First-principles data

Q: What does r2SCAN give for monoclinic MnRh4Zn5 (C2/m, #12)?
A: The unit cell volume (20 atoms) is 269.6 Å³.

Task: estimate the r2SCAN result for trigonal MgTe3Zn2 (P31m, #157).
Answer: unit cell volume (Z = 2) 363.6 Å³

Q: What does r2SCAN+D3 give for orthorhombic HgC2H6 (Pnnm, #58)?
A: The unit cell volume is 193.3 Å³ and the number of formula units Z is 2.

Q: What does r2SCAN give for trigonal C2Hg4N2Zr5 (P3m1, #156)?
A: The unit cell volume is 215.7 Å³ and the number of formula units Z is 1.

Task: estimate the rev-vdW-DF2 result for rhombohedral C4GePb5 (R3m, #160).
Answer: unit cell volume (hexagonal axes) 641.8 Å³ and number of formula units Z 3

Q: What does r2SCAN give for orthorhombic CuRb2Se4Ta (Fddd, #70)?
A: The unit cell volume is 2019 Å³ and the number of atoms in the cell is 64.

Q: What does rVV10 give for trigonal Ga2NP (P-3m1, #164)?
A: The unit cell volume is 145.6 Å³ and the number of atoms in the cell is 8.

Q: What does r2SCAN+rVV10 give for monoclinic BiSi2Te3Y6 (C2/m, #12)?
A: The unit cell volume is 678.0 Å³ and the number of formula units Z is 2.

Q: What does r2SCAN+D4 give for orthorhombic Br3C3N3O3 (Fmm2, #42)?
A: The unit cell volume (48 atoms) is 842.4 Å³.

Task: estimate the PBEsol result for KFeSe2 (C2/c).
Answer: unit cell volume 410.0 Å³ and number of atoms in the cell 16

Q: What does r2SCAN give for rhombohedral zirconium(IV) nitride (R-3m, #166)?
A: The unit cell volume (hexagonal axes, Z = 3) is 258.7 Å³.

Q: What does PET-MAD-S 1.6 (machine-learned potential) give for monoclinic Al2Cu2S2SeTe (Pm, #6)?
A: The unit cell volume is 339.7 Å³, the number of formula units Z is 2 and the volume per atom is 21.23 Å³.

Task: estimate the SevenNet-0 (machine-learned potential) result for monoclinic N5Nb3Zr2 (C2/m, #12).
Answer: unit cell volume 231.6 Å³ and number of atoms in the cell 20

Q: What does PBEsol give for hexagonal dysprosium trihydride (P6_3/mmc, #194)?
A: The unit cell volume is 73.31 Å³, the number of atoms in the cell is 8 and the volume per atom is 9.163 Å³.

Task: estimate the r2SCAN result for LiMg2AuF8 (P1).
Answer: unit cell volume 147.7 Å³ and number of atoms in the cell 12

Task: estimate the LDA result for PtSi2 (Fm-3m).
Answer: unit cell volume (12 atoms) 187.7 Å³ and volume per atom 15.64 Å³